DFT results

Task: estimate the SevenNet-l3i5 (machine-learned potential) result for tetragonal CoPtNiAl3 (space group P4mm, no. 99).
Answer: cell volume 77.14 Å³ and number of atoms in the cell 6

Q: What does TM give for tetragonal BaAgGa3 (space group I4mm, no. 107) (remark: doubtful: the cell isn't fully relaxed)?
A: The cell volume (10 atoms) is 221.9 Å³ and the volume per atom is 22.19 Å³.

Q: What does r2SCAN+U give for Fe3O2F5 (space group C2221)?
A: The cell volume (Z = 4) is 446.0 Å³.

Task: estimate the r2SCAN result for hexagonal DyPdPb (space group P-62m, no. 189).
Answer: cell volume (9 atoms) 202.0 Å³